First-principles data

PBEsol+DMFT gives a (110)-oriented surface of tetragonal NbPd (P4/mmm, No. 123) (film 9.8 angstroms in thickness) a largest lasting moment of a d shell in the paramagnet of 0.323 μB, a largest instantaneous moment of a d shell of 1.835 μB and a mass enhancement of the quasiparticles of 1.172. r2SCAN with HSE06 band edges gives Zr incorporated on the Y sublattice (Zr_Y) in tetragonal YAgMgF6 (P42nm, No. 102) a transition level above valence band (+1/0) of 3.92 eV, a transition level below conduction band (+1/0) of 1.01 eV, a transition level above valence band (0/-1) of 4.40 eV and a transition level below conduction band (0/-1) of 0.53 eV. r2SCAN+rVV10 with HSE06 band edges predicts that P4/mbm Mo3B2(110) on P63/mmc MnTe(10-10) (remark: this method failed a lab check: a barrier's change between two metals on one substrate) has an electron barrier of 1.05 eV and a hole barrier of 0.0140 eV. r2SCAN predicts that HfPt5As (P4/mmm) has a resistivity times mean free path along worst axis of 34.6 ×10⁻¹⁶ Ω m². r2SCAN+rVV10 gives non-crystalline silicon aluminum germanium oxide (Si0.52Al0.28Ge0.2O1.86) (remark: a learned potential made the glass) a mean Born charge (Al) of 2.69 e, a mean Born charge (Ge) of 3.20 e, a mean Born charge (O) of -1.64 e and a mean Born charge (Si) of 3.19 e. r2SCAN predicts that Mn2TiSb (Fm-3m) has an interband ε2 (3 eV) of 12 and an interband ε2 (5 eV) of 12. r2SCAN gives hexagonal UAgGa (P63/mmc, No. 194) a density of states within about 0.2 eV of the Fermi level of 0.712 states/eV per atom, a spin polarisation near the Fermi level of 45.29 % and a largest spin moment on one atom of 2.572 μB. r2SCAN gives cubic ScHfNiRu (F-43m, No. 216) a colour CIELAB (L*) of 71, a colour CIELAB (a*) of 2, a colour CIELAB (b*) of 2 and a colour CIELAB (C*) of 3.